According to DFT-r2SCAN, SrZn2O3 (space group Immm) has an electronic part of the relative permittivity at the r²SCAN level of 4.14.
According to DFT-r2SCAN, K2MgTiO4 (space group Pca21) has an electronic part of the relative permittivity at the r²SCAN level of 2.85.
At the DFT-r2SCAN level, Sr3AlSb3 (space group Cmce) shows an electronic part of the relative permittivity at the r²SCAN level of 9.01.
At the DFT-r2SCAN level, chalcopyrite ZnSiAs2 (space group I-42d) shows an electronic part of the relative permittivity at the r²SCAN level of 10.92. As measured, it has an electronic permittivity of 10.475 (along c).
According to DFT-r2SCAN, scandium(III) fluoride (space group Pm-3m) has an electronic part of the relative permittivity at the r²SCAN level of 2.12.
At the DFT-r2SCAN level, HgZnGa3As3Se2 (space group Cm) shows an electronic part of the relative permittivity at the r²SCAN level of 10.31.
According to DFT-r2SCAN, MgZnS2 (space group P-4m2) has an electronic part of the relative permittivity at the r²SCAN level of 4.54.
According to DFT-r2SCAN, LiMgAs (space group F-43m) has an electronic part of the relative permittivity at the r²SCAN level of 6.79.
At the DFT-r2SCAN level, KVMoO6 (space group Cc) shows an electronic part of the relative permittivity at the r²SCAN level of 4.75.
According to DFT-r2SCAN, silver tetrathioarsenate (space group Pmn2_1) has an electronic part of the relative permittivity at the r²SCAN level of 7.45.
At the DFT-r2SCAN level, Mg3CdS4 (space group P-4m2) shows an electronic part of the relative permittivity at the r²SCAN level of 4.13.
At the DFT-r2SCAN level, α-Bi2O3 (space group P21/c) shows an electronic part of the relative permittivity at the r²SCAN level of 5.92.
At the DFT-r2SCAN level, AgZn2GaSe4 (space group Pc) shows an electronic part of the relative permittivity at the r²SCAN level of 6.88.
According to DFT-r2SCAN, wurtzite MgSe (space group P63mc) has an electronic part of the relative permittivity at the r²SCAN level of 4.24. Measurements on MgSe (rock-salt, Fm-3m) find an electronic permittivity of 5.95.
At the DFT-r2SCAN level, La6UO12 (space group R-3) shows an electronic part of the relative permittivity at the r²SCAN level of 4.29.
According to DFT-r2SCAN, La2Bi4O9 (space group C2) has an electronic part of the relative permittivity at the r²SCAN level of 5.50.
According to DFT-r2SCAN, Ge4SiSe6 (space group Cc) has an electronic part of the relative permittivity at the r²SCAN level of 9.22.
At the DFT-r2SCAN level, wurtzite zinc monosulfide (space group P6_3mc) shows an electronic part of the relative permittivity at the r²SCAN level of 5.38. In the lab, ZnS (phase not stated) shows an electronic permittivity of 5.13 (square of refractive index).